crystal; space group; functional; result
BaAg(SO4)2; P-1; r2SCAN; "electric field gradient Vzz at S -1.47 ×10²¹ V/m²; asymmetry parameter of the electric field gradient at S 0.46; absolute value of the nuclear quadrupole coupling constant of sulfur 2.47 MHz; S NQR frequency ν_NQR (highest line) 1.28 MHz"
La3Ni2Pt2Ge4; Immm; r2SCAN; average interband dielectric loss factor ε″ over the 800–2500 nm band 30